Q: What does r2SCAN+rVV10 give for inverse perovskite Sr₃SnO?
A: The average volume per atom is 26.9 Å³/atom.

Task: estimate the DFT-r2SCAN result for W₂Ni₂₁B₆ [#225].
Answer: average W Bader charge 0.91 e, average Ni Bader charge -0.01 e and average B Bader charge -0.27 e

Task: estimate the r2SCAN+U result for KTlPuCl₆ [#9].
Answer: distance between the nearest plutonium and chlorine atoms 2.60 Å, distance between the nearest potassium and chlorine atoms 3.19 Å and distance between the nearest thallium and chlorine atoms 3.22 Å

Q: What does DFT-r2SCAN give for hexagonal bismuth orthophosphate [#152] (remark: signs depend on the cell's orientation)?
A: The r11 Pockels coefficient is -7.13 pm/V and the r41 Pockels coefficient is -0.07 pm/V.

Task: estimate the r2SCAN+rVV10 with HSE06 band edges result for a H interstitial in InSe₃ [#1] (remark: further charges may be stable).
Answer: (-/+) transition level above the valence band 1.09 eV and (-/+) transition level below the conduction band 0.31 eV

Task: estimate the r2SCAN+rVV10 result for NaSmSe2 [R-3m] (at 300 K).
Answer: force from third-order IFCs as % of that from second-order IFCs at classical thermal displacements 21, percentage contribution of four-phonon processes to the scattering of heat-carrying phonons 12 and Wigner coherence term as a percentage of total κ_L 3

Task: estimate the r2SCAN+DMFT at 600 K with a fixed double counting result for Mo₂MnB₂ [#127].
Answer: DMFT magnetic-ion character of the band-edge states (lesser of the two edge values, 0 if there is no gap or a broad band defines it) 0.00 % and mean persistent Mn moment (DMFT) 1.84 μ_B

Q: What does DFT-r2SCAN give for ScCu₂Zn [#225]?
A: The interband ε_2 at 0.5 eV is 77, the interband ε_2 at 0.75 eV is 38, the interband ε_2 at 1 eV is 30, the interband ε_2 at 1.25 eV is 22, the interband ε_2 at 1.5 eV is 14 and the interband ε_2 at 2 eV is 7.1.

Task: estimate the r2SCAN+rVV10 result for a neutral Si vacancy (site 3 of 3) in Hf3Co2Ni4Si6 [C2/m] (45-atom cell, from the pure elements) (remark: doubtful: it includes the strain energy of another functional's geometry).
Answer: defect formation enthalpy ΔH_f 3.07 eV

Q: What does the study of doping limits (r2SCAN, against HSE06's band edges) give for AgMg₂GaS₄ [#121]?
A: The E_C − E_F at the n-type doping limit is 0.847 eV and the p-type doping limit relative to the valence band maximum is 0.83 eV.

Q: What does r2SCAN+rVV10 give for spinel Mg₂GeO₄ (110)/cubic MgAl₂O₄ (110)?
A: The W_sep is 4.60 J/m2, the shortest interfacial contact distance is 1.76 Å and the interface dipole is 0.423 eV.

Task: estimate the DFT-HSE06 result for Mg2AgInSe4 [I-42m] (+1.5% biaxial strain in the (100) plane).
Answer: lowest q = 0 optical phonon frequency ν_opt (minus sign if imaginary) 50.01 cm^-1